With r2SCAN, we obtain for NaLi2PdH3 in P4/mmm a unit cell volume (Z = 1) of 77.00 Å³.

Calculations on CrB-type LaGa with r2SCAN+rVV10 yield a unit cell volume of 220.5 Å³ and a number of atoms in the cell of 8.

Calculations on AgZnPS3O in P1 with PBEsol yield a unit cell volume (Z = 1) of 137.9 Å³ and a volume per atom of 19.70 Å³.

With r2SCAN, we obtain for intermetallic MgAg<sub>4</sub>Ga<sub>3</sub> in C2/m, #12 a unit cell volume (16 atoms) of 275.2 Å³.

With r2SCAN+rVV10, we obtain for intermetallic MgIn<sub>9</sub> in P-6m2, #187 a unit cell volume of 253.0 Å³, a number of atoms in the cell of 10 and a volume per atom of 25.30 Å³.

Calculations on Sc2TiO5 in Cmc21 with r2SCAN yield a unit cell volume of 399.4 Å³, a number of formula units Z of 4 and a volume per atom of 12.48 Å³.

With SevenNet-0 (machine-learned potential), we obtain for IrIn2 in Fddd a unit cell volume (Z = 16) of 988.4 Å³.

With MACE-MPA-0 (machine-learned potential), we obtain for YSc<sub>2</sub>In<sub>2</sub>N<sub>5</sub> (yttrium scandium indium nitride) in C2/m, #12 a unit cell volume of 509.6 Å³, a number of formula units Z of 4 and a volume per atom of 12.74 Å³.

Calculations on C24H24Cl6Sb in P-1 with r2SCAN+rVV10 yield a unit cell volume (55 atoms) of 603.4 Å³ and a volume per atom of 10.97 Å³.

With PBE, we obtain for rutile-type ZrO<sub>2</sub> a unit cell volume (6 atoms) of 78.30 Å³.

Calculations on intermetallic AuInSn in Amm2, #38 with MACE-MPA-0 (machine-learned potential) yield a unit cell volume (24 atoms) of 613.0 Å³ and a volume per atom of 25.54 Å³.

Calculations on MnZrBr<sub>6</sub> (manganese zirconium bromide) in R-3, #148 with r2SCAN+U+rVV10 yield a unit cell volume (hexagonal axes) of 680.2 Å³ and a number of atoms in the cell of 24.

With r2SCAN, we obtain for HfTi2O6 in C2/m a unit cell volume of 206.8 Å³ and a number of formula units Z of 2.

Calculations on intermetallic ScAu<sub>2</sub> in I4/mmm, #139 with PBEsol yield a unit cell volume of 107.7 Å³ and a number of formula units Z of 2.

Calculations on Ag<sub>2</sub>CuSb (silver copper antimonide) in Pmn2<sub>1</sub>, #31 with r2SCAN yield a unit cell volume (8 atoms) of 144.0 Å³.

With r2SCAN, we obtain for SrLaPt<sub>2</sub>P<sub>2</sub> (strontium lanthanum platinum phosphide) in P-3m1, #164 a unit cell volume of 129.7 Å³ and a number of formula units Z of 1.

Calculations on SrMoF<sub>5</sub> (strontium molybdenum fluoride) in C2/c, #15 with r2SCAN+U yield a unit cell volume of 433.4 Å³ and a number of formula units Z of 4.

Calculations on YPdAs<sub>2</sub> (yttrium palladium arsenide) in P4/nmm, #129 with HSE06 yield a unit cell volume (8 atoms) of 155.9 Å³.

With r2SCAN, we obtain for CsBrCl2 in R-3m a unit cell volume (hexagonal axes) of 401.5 Å³ and a number of atoms in the cell of 12.

With r2SCAN-L, we obtain for SrAuAs (strontium gold arsenide) in P6<sub>3</sub>/mmc, #194 a unit cell volume of 150.3 Å³ and a number of atoms in the cell of 6.

Calculations on SrMgAg2Ga2 in P-3m1 with PET-OMAD-S (machine-learned potential) yield a unit cell volume of 127.6 Å³ and a number of formula units Z of 1.

Calculations on Ag1 H1 Te1 in P2<sub>1</sub>/m, #11 with r2SCAN50+SOC (remark: doubtful: it relaxed to a cell whose proportions differ from the given one's by over 8%) yield a unit cell volume of 141.4 Å³, a number of atoms in the cell of 6 and a volume per atom of 23.56 Å³.

With r2SCAN+rVV10, we obtain for Ba2 Ge1 P2 in P2<sub>1</sub>/c, #14 a unit cell volume (Z = 4) of 588.0 Å³.

With PW91, we obtain for intermetallic IrPt in Pm-3m, #221 a unit cell volume of 30.86 Å³ and a number of formula units Z of 1.

With r2SCAN, we obtain for florenskyite (TiFeP) a unit cell volume (Z = 4) of 151.0 Å³.

With r2SCAN, we obtain for Rb2 Se1 Te2 Zr1 in Cmc2<sub>1</sub>, #36 a unit cell volume (24 atoms) of 991.2 Å³.

With BEEF-vdW, we obtain for Hg<sub>2</sub>MgTe<sub>3</sub> (mercury magnesium telluride) in P-3m1, #164 a unit cell volume of 177.9 Å³, a number of formula units Z of 1 and a volume per atom of 29.66 Å³.

With r2SCAN, we obtain for intermetallic Mn<sub>6</sub>PdAu<sub>2</sub> in I4/mmm, #139 a unit cell volume (Z = 2) of 276.1 Å³.

Calculations on BeZnTe<sub>2</sub> (beryllium zinc telluride) in Pna2<sub>1</sub>, #33 with r2SCAN yield a unit cell volume (Z = 4) of 406.9 Å³.

With PET-OMAD-S (machine-learned potential), we obtain for ScRh6C2Se2 in Pm a unit cell volume (Z = 1) of 152.9 Å³ and a volume per atom of 13.90 Å³.

With HSEsol, we obtain for As1 Li1 Se4 Zn1 in I-4, #82 a unit cell volume of 351.4 Å³ and a number of atoms in the cell of 14.

With HSE06, we obtain for TlCrSe<sub>2</sub> (thallium chromium selenide) in R3m, #160 a unit cell volume (hexagonal axes) of 284.4 Å³, a number of formula units Z of 3 and a volume per atom of 23.70 Å³.